Q: What does GFN1-xTB (tight binding) give for MoSeS (P-3m1) (remark: doubtful: it relaxed to a cell whose proportions differ from the given one's by over 8%)?
A: The volume of the conventional unit cell is 227.9 Å³ and the number of atoms in the cell is 12.

Task: estimate the r²SCAN+rVV10 result for BaPb3Bi4 (P4/mmm).
Answer: volume of the conventional unit cell (Z = 1) 258.2 Å³ and volume per atom 32.28 Å³

Task: estimate the r2SCAN result for Ac2Lu4O8IBr (I4/mmm).
Answer: volume of the conventional unit cell 604.5 Å³ and number of formula units Z 2

Q: What does r2SCAN give for Pd5Cd intermetallic (Cmmm)?
A: The volume of the conventional unit cell is 186.2 Å³, the number of atoms in the cell is 12 and the volume per atom is 15.52 Å³.

Task: estimate the r2SCAN result for alpha-ZnP2O6.
Answer: volume of the conventional unit cell 409.0 Å³, number of atoms in the cell 36 and volume per atom 11.36 Å³

Q: What does PBEsol give for 2H-Au?
A: The volume of the conventional unit cell is 34.61 Å³, the number of atoms in the cell is 2 and the volume per atom is 17.30 Å³.

Task: estimate the PET-OMat-S (machine-learned potential) result for YTi4Mn5 intermetallic (P4/mmm).
Answer: volume of the conventional unit cell 148.1 Å³, number of atoms in the cell 10 and volume per atom 14.81 Å³

Task: estimate the vdW-DF-cx result for HfMoPt4 intermetallic (Pmmm).
Answer: volume of the conventional unit cell 94.75 Å³ and number of formula units Z 1

Q: What does r2SCAN give for Zr5CuIn3 intermetallic (P-62m)?
A: The volume of the conventional unit cell is 386.5 Å³ and the number of formula units Z is 2.

Q: What does PBEsol give for Mg4Pd6SnPb (C2/m)?
A: The volume of the conventional unit cell (Z = 2) is 395.6 Å³.

Q: What does r2SCAN give for cubic Laves phase Os2La?
A: The volume of the conventional unit cell (24 atoms) is 460.6 Å³.

Q: What does r²SCAN+rVV10 give for AgVCl6 (Fddd)?
A: The volume of the conventional unit cell (64 atoms) is 1517 Å³.

Q: What does LDA give for V3Ge (Pm-3m)?
A: The volume of the conventional unit cell (4 atoms) is 51.11 Å³.

Q: What does RPBE give for lanthanum rhodium silicide (LaRhSi3) (I4mm)?
A: The volume of the conventional unit cell (10 atoms) is 185.1 Å³.

Task: estimate the PET-OMAD-S+D3(BJ) (machine-learned potential) result for LaH2Br (R-3m).
Answer: volume of the conventional unit cell (hexagonal axes) 410.9 Å³ and number of formula units Z 6

Task: estimate the PBE result for RuFe2Ni (P4/mmm).
Answer: volume of the conventional unit cell 49.31 Å³ and number of atoms in the cell 4

Task: estimate the MACE-MPA-0 (machine-learned potential) result for Sc3C2Ge (P63/mmc).
Answer: volume of the conventional unit cell (12 atoms) 184.9 Å³ and volume per atom 15.41 Å³

Q: What does r2SCAN give for In2BNP2 (Cm)?
A: The volume of the conventional unit cell (12 atoms) is 205.2 Å³ and the volume per atom is 17.10 Å³.

Q: What does LDA give for Sb2Se2Te (C2/m)?
A: The volume of the conventional unit cell is 273.1 Å³ and the number of formula units Z is 2.

Q: What does PBEsol give for potassium magnesium bismuth hydride (KMgBiH6) (P3m1)?
A: The volume of the conventional unit cell (Z = 1) is 132.2 Å³ and the volume per atom is 14.69 Å³.

Q: What does r2SCAN give for ScFe8Ga4 intermetallic (I4/mmm)?
A: The volume of the conventional unit cell is 354.9 Å³ and the number of formula units Z is 2.

Q: What does PBEsol give for Cs3HF2 (P-3m1)?
A: The volume of the conventional unit cell (6 atoms) is 165.6 Å³.

Task: estimate the LDA result for yttrium indium nitride (YInN2) (P4/mmm).
Answer: volume of the conventional unit cell 53.02 Å³ and number of formula units Z 1

Task: estimate the BLYP result for CeRhIn5 intermetallic (P4/mmm).
Answer: volume of the conventional unit cell 181.5 Å³ and number of atoms in the cell 7

Q: What does HSE06 give for PuSb (P4/mmm) (remark: doubtful: it relaxed to a cell whose proportions differ from the given one's by over 8%)?
A: The volume of the conventional unit cell is 55.37 Å³ and the number of formula units Z is 1.

Task: estimate the r2SCAN result for Ti4PdCu intermetallic (Cmmm).
Answer: volume of the conventional unit cell 187.8 Å³ and number of atoms in the cell 12

Task: estimate the PBE result for ZrMo2NbN4 (Cmmm).
Answer: volume of the conventional unit cell 174.6 Å³ and number of formula units Z 2

Task: estimate the PBEsol result for molybdenum nitride (Mo4N3) (I4/mmm).
Answer: volume of the conventional unit cell 150.2 Å³ and number of atoms in the cell 14

Q: What does PBEsol give for lithium magnesium oxide (LiMg2O4) (Imma)?
A: The volume of the conventional unit cell (Z = 4) is 271.5 Å³ and the volume per atom is 9.697 Å³.

Q: What does r2SCAN give for anti-CdI2-type Ti2O (P-3m1)?
A: The volume of the conventional unit cell is 36.51 Å³ and the number of atoms in the cell is 3.

Task: estimate the r2SCAN result for CaBi2 intermetallic (Cmcm).
Answer: volume of the conventional unit cell 374.2 Å³ and number of formula units Z 4

Q: What does PBEsol give for HfCo4Al5 intermetallic (P4/mmm)?
A: The volume of the conventional unit cell (10 atoms) is 125.9 Å³.